1. Al2SbAs (P-4m2), As on Al's site: r2SCAN+rVV10 with HSE06 band edges zero-phonon line (ZPL) for electron capture at q = +1 0.70 eV, structural relaxation energy after a defect of charge +1 captures an electron 0.18 eV, average phonon energy for electron capture in charge state +1 27 meV, Huang–Rhys factor (lower bound) for electron capture in the +1 charge state 6.6, classical electron capture barrier for charge state +1 0.39 eV, photoluminescence peak energy for radiative recombination of a conduction-band electron with the defect in charge state +1 0.52 eV
2. AgGaS2 (Pna21), Ga on Ag's site: r2SCAN with HSE06 band edges (remark: further charges may be stable) ZPL for capture of a valence-band hole (initial charge state 0) 1.45 eV, relaxation energy E_rel (hole capture, initial charge 0) 0.79 eV, mean phonon energy Eph for capture of a hole by the 0 charge state 18 meV, lower limit on the Huang–Rhys factor for hole capture by a center of charge 0 43.8, classical barrier ΔEb for non-radiative hole capture in the 0 charge state 0.14 eV, emission peak energy for radiative hole capture in charge state 0 0.66 eV